Calculated properties

Task: estimate the HSE06 result for V3Ca2O8 (space group C2/m, no. 12) (-0.75% biaxial strain in the (001) plane).
Answer: largest spin moment on one atom 0.851 μB, energy relative to the unstrained cell 0.790 meV/atom and mean in-plane stress, positive in tension -1.425 GPa

Task: estimate the LDA+U result for cubic perovskite NiRbF3.
Answer: largest spin moment on one atom 1.717 μB